rhombohedral Mo$_6$Se$_2$Te$_6$Th [R$\bar{3}$] by DFT-HSE06 → calculated energy gap 0.98 eV
monoclinic B$_2$Se$_6$Sr$_3$ [C2/c] by DFT-HSE06 → calculated energy gap 2.70 eV
monoclinic Bi$_2$LiNaS$_4$ [P2/m], at the lattice parameters of LiNaBi$_2$Se$_4$ by WC → calculated energy gap 1.21 eV
trigonal F$_9$SrTl$_3$Zn$_2$ [P$\bar{3}$m1] by DFT-HSE06 → calculated energy gap 5.18 eV
La5AlSe4 [I4/m] by DFT-HSE06 → calculated energy gap 0.00 eV
rhombohedral HLaO [R$\bar{3}$m], at the lattice parameters of AcOH by DFT-HSE06 → calculated energy gap 4.07 eV
cubic TcN (technetium mononitride) [Pm$\bar{3}$m] by DFT-HSE06 → calculated energy gap 0.00 eV
rhombohedral ScAl$_3$ (scandium trialuminide) [R$\bar{3}$m] by HISS+SOC → calculated energy gap 0.00 eV
tetragonal AlPSe$_4$ [P$\bar{4}$2c] by GW (G₀W₀@r²SCAN) → calculated energy gap 3.03 eV
tetragonal CaCl$_{10}$Ra$_4$ [I4/m] by r²SCAN+rVV10 → calculated energy gap 5.57 eV
GaAl2Bi3 [Imm2], on the lattice of GaAl2Sb3 by DFT-HSE06 → calculated energy gap 0.38 eV
rhombohedral CNTiV [R3m], under an applied pressure of 7.5 GPa by HISS → calculated energy gap 0.00 eV
trigonal LiSr6CoTa4O18 [P-3] by DFT-HSE06 → calculated energy gap 4.48 eV
NaZn4As3 [P63/mmc] by DFT-HSE06 → calculated energy gap 0.40 eV
C5H3N3 [P212121] by r²SCAN+rVV10 → calculated energy gap 3.50 eV
tetragonal NiPdSn$_4$(101) slab [P4/mmm], 11.0 Å thick film by DFT-HSE06 → calculated energy gap 0.00 eV